DFT results

With HSE06, we obtain for Cd7S5Te2 [R3m] a calculated max. energy gap near EF of 0.664 eV and a calculated E_LUMO − E_HOMO of 0.664 eV.